First-principles data

Compound & Space group & Functional & Result \\
\hline
monoclinic KGd4H3Br8 & #11 & r2SCAN & E(lowest collinear) − E(spin spiral) 1.4 meV per magnetic atom; angle away from parallel or antiparallel alignment for the spiral's nearest rotating spins 64 deg \\
monoclinic LiCuMgCrO4 & #10 & r²SCAN+U & E(lowest collinear) − E(spin spiral) 1.4 meV per magnetic atom; magnitude of the spin-spiral wave vector q 263 ° per nm; spin-spiral wavelength λ 14 Å; angle away from parallel or antiparallel alignment for the spiral's nearest rotating spins 76 deg \\